Computed values

[SevenNet-0 (machine-learned potential)] Zr2Ti3Si4 (space group P21/c), In substituting for Si (next to 1 Si, 5 Ti and 3 Zr), 1 in 16: substitution energy E_sub = 2.31 eV
[r2SCAN+rVV10] amorphous Si30Ge3.3O66.7 (remark: a learned potential made the glass): density = 2.36 g/cm³
[r2SCAN] Ca3TaNb3N8 (space group R-3m, no. 166): unscreened Drude ħω_p = 3.50 eV, smallest principal value of unscreened ħω_p = 2.69 eV, energy of the lowest-lying plasmon = 1.38 eV, extent of the optically clear region above the plasmon energy = 0.54 eV, total solar absorptance of an opaque surface = 64 %, daylight transmission at 10 nm thickness = 59 %
[r2SCAN] ZrCrRuAl (space group F-43m): occupation n_4d per Zr atom = 3.1, occupied Zr 4d band center relative to the valence band maximum = -2.46 eV, occupation n_3d per Cr atom = 5.0, occupied Cr 3d band center relative to the valence band maximum = -2.36 eV, occupation n_4d per Ru atom = 7.4, occupied Ru 4d band center relative to the valence band maximum = -2.37 eV
[r2SCAN] AcAgHg (space group P-6m2): reflectivity (450 nm) = 47 %, reflectivity (550 nm) = 69 %, reflectivity (633 nm) = 73 %, reflectivity (650 nm) = 73 %
[LDA] Ba2SrO3 (space group C2/m, no. 12), C2/m order: relative energy vs. Immm ordering = -0.628 meV per atom
[HSE06 + SOC] InTeBr (space group P21/c, no. 14), electron carriers: (S²σ/τ)_max at room temperature = 7.1 ×10¹⁰ W/(m K² s), (S²σ/τ)_max at T = 600 K = 17 ×10¹⁰ W/(m K² s), (S²σ/τ)_max at T = 900 K = 25 ×10¹⁰ W/(m K² s)
[r2SCAN] Cr4ZnGaN2 (space group P-6m2): volume per atom = 11.6 Å3/atom